- monoclinic Cd₃Te₂S in Cc, monoclinic: G0W0 from r2SCAN (with r2SCAN's spin-orbit coupling added) calculated G0W0+SOC direct band gap 1.53 eV, calculated Eg,dir − Eg (G0W0+SOC) 0.00 eV
- orthorhombic Sr-Ni-In compound SrNiIn₄ in Cmcm, orthorhombic: r²SCAN bulk modulus 56 GPa
- orthorhombic Mg₂Pt₄B (magnesium platinum boride) in Cmmm, orthorhombic: r²SCAN E_form -0.64 eV per atom
- rhombohedral BiGaO₃ (bismuth gallium oxide) in R3̄, rhombohedral: r2SCAN+rVV10 minimum Ga–O interatomic distance 1.97 Å, minimum Bi–O interatomic distance 2.09 Å
- tetragonal Sr-Mg-Al compound SrMg₆Al₂ in P4/mmm, tetragonal: r2SCAN+rVV10 D_calc 2.19 g/cc, formation energy ΔEcp relative to the most competing phases 18 meV per atom, cohesive energy 2.34 eV per atom, DOS(EF) 0.35 per eV per atom
- tetragonal BaSrMo₂O₈ (barium strontium molybdenum oxide) in I4̄m2, tetragonal: r²SCAN ⟨ε∞⟩ 3.007, mean long-wavelength refractive index 1.734, birefringence (ne − no) 0.104
- ScNiRhSn in F-43m: r²SCAN unscreened Drude plasma energy 3.33 eV, lowest bare plasma energy over all polarisations 3.07 eV, energy of the lowest-lying plasmon 14.28 eV, solar absorptance of an opaque sample 48 %, luminous transmittance of a 10 nm thick film 30 %, avg. Im ε_inter for λ from 800 to 2500 nm 24
- tetragonal Nb-Au compound NbAu₃ in P4/mmm, tetragonal: r²SCAN bulk modulus 166 GPa
- monoclinic BeZnHg₃Te₅ (beryllium zinc mercury telluride) in Pm, monoclinic, -3% biaxial strain parallel to (001), zero out-of-plane strain: HSE calculated minimum direct energy gap 0.892 eV, total energy per atom referenced to zero strain 18.70 meV per atom, average in-plane normal stress (+ tensile, − compressive) -3.417 GPa
- Cu₂HgSnTe₁.₅S₂.₅ in I4̄2m, tetragonal, random solid solution: r2SCAN+rVV10 mixing enthalpy 31.2 meV per atom, regular solution parameter Ω 0.267 eV per shared site, D_calc 6.20 g/cc, excess volume relative to Vegard's law -0.1 %
- rhombohedral PbCdO₃ (lead cadmium oxide) in R3̄, rhombohedral: r2SCAN shifted to the HSE06 gap ordinary index no at 589 nm (E ⊥ c) 2.69, index of refraction along c at a wavelength of 589 nm 2.54
- AgCuF3 in P21/c: r²SCAN bulk modulus 72 GPa